## stillwellite-type barium borophosphate, (11-20) surface plane, top layer 2 O, then 2 O, Ba<sub>2</sub>P<sub>2</sub>, 2 O, B, O, 2 O and 2 O, from the bulk band edges
DFT-r2SCAN results
E<sub>vac</sub> − E<sub>CBM</sub>: 0.75 eV

## Mg<sub>2</sub>NiO<sub>3</sub> (P-3m1, No. 164), (11-20) surface plane, film 8.9 angstroms in thickness
PBEsol+U results
E<sub>vac</sub> − E<sub>CBM</sub>: 2.98 eV

## Y2IrPdGa4 (Amm2)
DFT-r2SCAN results
real part of the dielectric constant at a wavelength of 633 nm: -0.26
optical dielectric constant (imaginary part, 633 nm): 16

## Ti<sub>5</sub>MoC<sub>6</sub> (C2/m, No. 12)
DFT-r2SCAN results
compression modulus: 281 GPa

## BaAg<sub>2</sub>SiTeS<sub>3</sub> (Cm, No. 8)
r2SCAN+rVV10 results
E above hull: 87 meV per atom
cohesive energy: 4.07 eV atom⁻¹
calculated density: 5.06 g/cm^3
heat of formation with spin-orbit effects included: -0.929 eV atom⁻¹

## MnGe (P63/mmc)
DFT-r2SCAN results
Ge quadrupolar coupling magnitude: 8.81 MHz
highest zero-field quadrupole resonance frequency of the Ge nuclei: 1.47 MHz

## CaAuScTe<sub>3</sub> (P2<sub>1</sub>/m, No. 11)
r2SCAN+rVV10 results
electron DOS mass m<sub>de</sub>: 0.62 m₀
conduction band effective density of states N<sub>c</sub> at room temperature: 1.2e+19 per cm³
spacing of the two lowest CBs: 0.22 eV
effective mass (holes): 0.24 m₀
DOS effective mass m*<sub>DOS</sub> (holes): 0.45 m₀
valence band effective density of states N<sub>v</sub> at room temperature: 7.6e+18 per cm³

## C16H17AlBrNS (P-1)
r2SCAN+rVV10 results
mean Bader charge on nitrogen atoms: -1.44 e
mean Bader charge on hydrogen atoms: 0.03 e
mean Bader charge on aluminum atoms: 2.39 e
mean Bader charge on carbon atoms: -0.10 e
mean Bader charge on sulfur atoms: 0.32 e
mean Bader charge on bromine atoms: -0.06 e

## Ge<sub>2</sub>SiO<sub>6</sub> (Pnnm, No. 58)
DFT-HSE06 results
calculated E<sub>gap</sub>: 4.77 eV

## Pt<sub>3</sub>Cu<sub>2</sub> (R-3m, No. 166)
DFT (LDA) results
calculated E<sub>gap</sub>: 0.00 eV

## Pt<sub>3</sub>Ag<sub>2</sub> (Cmc2<sub>1</sub>, No. 36)
DFT-r2SCAN results
net magnetic moment μ: 0.00 μB/atom

## Y4TiSi2O9F6 (Cmcm), at 600 K
DFT-r2SCAN results
cutoff frequency for 50% of the phonon heat transport in 100 nm grains: 74 1/cm
cutoff frequency for 90% of the phonon heat transport in 100 nm grains: 343 1/cm